{"formula": "TiMnCo6", "sg": "P4/mmm", "xc": "r²SCAN", "remark": "doubtful", "calculated density [g cm⁻³]": 8.090, "mean NN distance [Å]": 2.544, "a-axis lattice constant [Å]": 3.598, "lattice parameter c [Å]": 7.235, "mean bond length between the Co site and its 12 nearest neighbours [Å]": 2.549}
{"formula": "PtS2", "sg": "P21/c", "xc": "r²SCAN+rVV10", "calculated density [g cm⁻³]": 7.37, "experimental value": "PtS2 (hexagonal, P-3m1): density = 7.66 g/cm³ (powder)"}
{"formula": "amorphous Ge0.21Si0.05Te0.74", "xc": "a learned potential", "mass density (ρ) [g cm⁻³]": 5.185, "atomic number density [atoms/nm³]": 28.110, "MCN": 2.638}
{"formula": "amorphous Hf0.48Sr0.22La0.2Ba0.1O1.58", "xc": "r²SCAN+rVV10", "remark": "a learned potential made the glass", "mass density (ρ) [g cm⁻³]": 7.089, "elastic modulus (E) [GPa]": 88.3, "average cation CN": 6.28, "avg. bond length [Å]": 2.353, "ΔE_f [eV per atom]": -3.59}
{"formula": "Ti6Al2O", "sg": "Fm-3m", "xc": "r²SCAN", "calculated density [g cm⁻³]": 4.40, "signed distance to the hull of all other phases (positive above) [meV per atom]": 17, "atomisation energy per atom [eV per atom]": 5.13, "DOS at the Fermi level [per eV per atom]": 0.12}
{"formula": "Ca3CoGa3Ge2", "sg": "P-62m", "xc": "r²SCAN", "calculated density [g cm⁻³]": 4.95}
{"formula": "CdRh2S4", "sg": "Fd-3m", "xc": "r²SCAN", "calculated density [g cm⁻³]": 5.59, "signed distance to the hull of all other phases (positive above) [meV per atom]": -7, "atomisation energy per atom [eV per atom]": 4.08}
{"formula": "Fe0.59Ni0.17B0.24 glass", "xc": "r²SCAN", "remark": "a learned potential made the glass", "mass density (ρ) [g cm⁻³]": 7.478, "average coordination number Z": 11.99, "avg. bond length [Å]": 2.423, "ΔE_f [eV per atom]": -0.015}
{"formula": "brownmillerite Ca2MnGaO5", "sg": "Pnma", "xc": "r²SCAN", "calculated density [g cm⁻³]": 4.31, "signed distance to the hull of all other phases (positive above) [meV per atom]": -7, "atomisation energy per atom [eV per atom]": 5.37, "DOS at the Fermi level [per eV per atom]": 0.07}
{"formula": "HfTiNb2C4", "sg": "P2/m", "xc": "r²SCAN", "calculated density [g cm⁻³]": 8.46, "signed distance to the hull of all other phases (positive above) [meV per atom]": 20, "atomisation energy per atom [eV per atom]": 7.64, "DOS at the Fermi level [per eV per atom]": 0.31}
{"formula": "NiGaF5", "sg": "Immm", "xc": "r²SCAN+U", "calculated density [g cm⁻³]": 4.32, "signed distance to the hull of all other phases (positive above) [meV per atom]": 93}
{"formula": "CdZn2SeS2", "sg": "Cc", "xc": "HSE06", "calculated density [g cm⁻³]": 4.705, "mean NN distance [Å]": 2.397, "a-axis lattice constant [Å]": 6.909, "length of lattice vector b [Å]": 12.06, "lattice parameter c [Å]": 6.929, "∠(a, c) of the conventional cell [degrees]": 109.2}